1. GaN, H migration by the interstitial mechanism, wurtzite, charge +1: r2SCAN (remark: this method missed its lab check) E_m in the (0 0 1) plane 1.02 eV
2. La2O3, Sc migration by the vacancy mechanism, hexagonal, on La's site, paired with a vacancy of La, charge -3: r2SCAN (remark: this method missed its lab check) E_m in the (0 0 1) plane 1.73 eV
3. α-quartz SiO2, interstitial copper diffusion, charge state +1: r2SCAN migration barrier along [0 0 1] 0.07 eV, upper limit on E_mig for 3D diffusion 0.67 eV
4. AlN, nitrogen vacancy (V_N) diffusion, charge state +3: r2SCAN (remark: not checked against measurements) energy barrier of the second-shortest elementary jump (3.11 Å) 3.15 eV